DFT results

With r2SCAN, we obtain for CsCl-type CoSi a unit cell volume of 21.09 Å³, a number of atoms in the cell of 2 and a volume per atom of 10.54 Å³.
With MACE-MPA-0 (machine-learned potential), we obtain for monoclinic Li$_{2}$TaNbO$_{6}$ in #5 a cell volume (20 atoms) of 252.9 Å³.
With rev-vdW-DF2, we obtain for trigonal GeSi$_{5}$C$_{5}$Sn in #156 a unit-cell volume of 156.0 Å³ and a number of formula units Z of 1.
With HSE06, we obtain for trigonal BaSrAl$_{4}$O$_{8}$ in #162 a cell volume of 190.6 Å³ and a number of formula units Z of 1.